First-principles data

- GaSe (C2/m), interstitial H, in the growth that favours it most: r2SCAN+rVV10 with HSE06 band edges formation energy with the Fermi level at midgap 1.58 eV
- Cd<sub>4</sub>TeSe<sub>3</sub> (Pmm2, #25), Te-on-Se antisite (Te<sub>Se</sub>), at (0, 0.26, 0.78), Wyckoff 2g, synthesis conditions most conducive to this defect: r2SCAN+rVV10 with HSE06 band edges formation energy with the Fermi level at midgap 0.01 eV
- chalcopyrite-ordered InGaAs<sub>2</sub>, Ni substitutional on Ga (Ni<sub>Ga</sub>), under the most favorable growth conditions for the defect: r2SCAN+rVV10 with HSE06 band edges formation energy with the Fermi level at midgap 1.42 eV
- AuPS<sub>4</sub> (P-1, #2), Au self-interstitial (Au<sub>i</sub>), under the most favorable growth conditions for the defect: r2SCAN+rVV10 with HSE06 band edges (remark: further charges may be stable) formation energy with the Fermi level at midgap 0.60 eV
- Nd(SO<sub>4</sub>)(OH) (P2<sub>1</sub>/c, #14), O vacancy (V<sub>O</sub>), lattice site 4e (0.3, 0.67, 0.44), growth environment where the defect forms most readily: r2SCAN with HSE06 band edges formation energy with the Fermi level at midgap 0.56 eV
- Li<sub>5</sub>AlO<sub>4</sub> (lithium aluminum oxide) (Pbca, #61), O vacancy (V<sub>O</sub>), Wyckoff 8c, x = 0.23, y = 0.24, z = 0.75, in the chemical potential limit that most favors the defect: r2SCAN with HSE06 band edges (remark: further charges may be stable) formation energy with the Fermi level at midgap 0.66 eV
- Zn5TeSe4 (I-4m2), V on Zn's site, site 4e at 0 0 0.19, in the growth that favours it most: r2SCAN with HSE06 band edges formation energy with the Fermi level at midgap 1.15 eV
- MgZnSe<sub>2</sub> (magnesium zinc selenide) (Pmn2<sub>1</sub>, #31), H at an interstitial site (H<sub>i</sub>), under the most favorable growth conditions for the defect: r2SCAN+rVV10 with HSE06 band edges formation energy with the Fermi level at midgap 1.99 eV
- MgZnO<sub>2</sub> (magnesium zinc oxide) (P3m1, #156), Al substitutional on Mg (Al<sub>Mg</sub>), under the most favorable growth conditions for the defect: r2SCAN with HSE06 band edges formation energy with the Fermi level at midgap -0.93 eV
- trigonal Se (P3121), Sb on Se's site, in the growth that favours it most: r2SCAN+rVV10 with HSE06 band edges (remark: further charges may be stable) formation energy with the Fermi level at midgap 0.85 eV
- SrCuScS3 (Cmcm), Li on Sr's site, in the growth that favours it most: r2SCAN with HSE06 band edges formation energy with the Fermi level at midgap 0.13 eV
- powellite (CaMoO<sub>4</sub>), C substitutional on O (C<sub>O</sub>), under the most favorable growth conditions for the defect: r2SCAN with HSE06 band edges (remark: further charges may be stable) formation energy with the Fermi level at midgap 3.63 eV
- CuAlTeSe (Cc, #9), Te vacancy (V<sub>Te</sub>), under the most favorable growth conditions for the defect: r2SCAN with HSE06 band edges (remark: further charges may be stable) formation energy with the Fermi level at midgap 2.69 eV
- Ga(IO3)3 (P63), Si on Ga's site, in equilibrium with the phases into which the crystal would decompose: r2SCAN with HSE06 band edges (remark: further charges may be stable) formation energy with the Fermi level at midgap 2.06 eV
- Mg2GeO4 (Imma), Sb on Ge's site, in the growth that favours it most: r2SCAN with HSE06 band edges (remark: further charges may be stable) formation energy with the Fermi level at midgap -0.42 eV
- defect chalcopyrite ZnGa<sub>2</sub>Te<sub>4</sub> (I-4, #82), H at an interstitial site (H<sub>i</sub>), under the most favorable growth conditions for the defect: r2SCAN+rVV10 with HSE06 band edges formation energy with the Fermi level at midgap 1.85 eV